First-principles data

Q: What does PBEsol give for Ag3CoLa2Si4 (space group C222, no. 21) (remark: not the ground state)?
A: The cell volume V is 364.1 Å³ and the number of formula units Z is 2.

Task: estimate the HISS result for Al3Ca2 (space group Immm, no. 71).
Answer: cell volume V (10 atoms) 247.0 Å³